Computed values

MACE-MPA-0 (machine-learned potential) gives BaLa2Mg3 in P4/mmm, no. 123 a lowest optical phonon at the zone centre (negative if imaginary) of 53.47 cm⁻¹. HSE06 gives Gd3O(CO3)3(OH) in R32, no. 155 (remark: the magnetic order is undecided) a magnetic moment of 0.00 μB/atom. r2SCAN predicts that Mg2AlO2(BO3) in Pbam has a mean Bader charge (Mg) of 1.75 e, a mean Bader charge (Al) of 2.58 e, a mean Bader charge (B) of 2.42 e and a mean Bader charge (O) of -1.70 e. HSE06 predicts that MgMnO(AsO4) in P212121 has a calculated band gap of 2.82 eV. r2SCAN gives CuGe2Ta in P4/nmm, no. 129 a volume of 15.1 Å³/atom. r²SCAN + SOC gives GaSb3SnZn in Imm2, no. 44 (remark: The undoped crystal's own electrons and holes change the coefficient by 10 μV/K or more up to 10¹⁹ per cm³ at 300 K, up to 10²⁰ at 600 K and up to 10²⁰ at 900 K, and the second set's often at heavier doping and lower temperature too. Those values, of which some even have their sign reversed, hang on the gap, and on giving electrons and holes the same relaxation time. r2SCAN can close a real gap) a undoped Seebeck coefficient (300 K) of -85 μV/K, a undoped Seebeck coefficient (600 K) of -107 μV/K and a undoped Seebeck coefficient (900 K) of -96 μV/K. r2SCAN gives the (171) surface of Hf2CuGe4 in Cmcm a surface energy of 1.42 J/m2. r²SCAN+rVV10 gives FeLa2Si in R3m, no. 160 an exfoliation energy of 65.6 meV/Å², an exfoliation energy of 242 meV/atom, a layer states at Fermi level of 0.81 per eV per atom, a layer work function of 3.08 eV and a layer net moment of 0.75 μB per formula unit. r2SCAN gives TaAu4Zn5 in P4/mmm a field gradient Vzz (Ta) of 18.6 ×10²¹ V/m², a field gradient's asymmetry (Ta) of 0.00, a quadrupole coupling size (Ta) of 1426 MHz and a highest NQR line (Ta) of 306 MHz. HSE06 gives La2CuPtO6 in P21/m a calculated least direct gap of 2.37 eV and a calculated band gap with spin-orbit coupling of 2.22 eV. r2SCAN predicts that KSe3V3 in P21/m, no. 11 (remark: the magnetic order is undecided) has a largest atomic moment of 1.69 μB, a magnetisation of 0.17 T, a size of the spin polarisation at Fermi level of 18 % and a lead of parallel spins over the best other order of -221 meV per magnetic atom. vdW-DF3-opt2 gives C4GeSi3 in Amm2, no. 38 a calculated smallest direct gap of 2.525 eV. r2SCAN predicts that Sc5Ni4Pd in P4/mmm has a resistivity times mean free path along worst axis of 9.58 ×10⁻¹⁶ Ω m². r2SCAN predicts that Ir9Ta2Ti in P4/mmm, no. 123 has a states at Fermi level with spin-orbit coupling of 0.44 per eV per atom and a cohesive energy with spin-orbit coupling of 7.19 eV/atom. r2SCAN predicts that IrRhVW in I-4m2, no. 119 has a resistivity times mean free path along worst axis of 10.2 ×10⁻¹⁶ Ω m². r2SCAN predicts that AlB2CoO6 in R-3, no. 148 has a formation energy of -2.42 eV/atom.